LaNi3Ge2 (P63/mmc) | DFT (r2SCAN) | interband ε2 (3 eV) 9.0 | interband ε2 (5 eV) 7.7